DFT results

[r²SCAN] CaAu6Si2 (I4/mmm): ΔH_f = -0.3 eV per atom
[PET-OMAD-S (machine-learned potential)] Al3N2P (P3m1, trigonal): ΔH_f = -0.9 eV per atom
[r²SCAN] Pt3MgLi2O8 (R-3m, rhombohedral): ΔH_f = -1.4 eV per atom
[rev-vdW-DF2] K3AuO (Pm-3m): ΔH_f = -0.8 eV per atom